Crystal  Symmetry  Method  Result
TiVO3  R-3  r²SCAN linear response  spin-wave bandwidth (linear response) 200 meV; Weiss constant θ from linear-response J$_{ij}$ -933 K; magnon velocity from linear response 64.6 km/s; Néel temperature in the mean-field approximation (linear response) 926 K
TiTc$_{2}$O$_{6}$  P4$_{2}$/mnm, No. 136  r²SCAN linear response  spin-wave bandwidth (linear response) 81 meV; magnon velocity from linear response 26.9 km/s
Ni2MnSe3  P63/mcm  r²SCAN linear response  spin-wave bandwidth (linear response) 282 meV; Weiss constant θ from linear-response J$_{ij}$ -586 K; magnon velocity from linear response 57.1 km/s
MnZn2As2  P-4m2  r²SCAN linear response  spin-wave bandwidth (linear response) 47 meV; Weiss constant θ from linear-response J$_{ij}$ -495 K; magnon velocity from linear response 20.8 km/s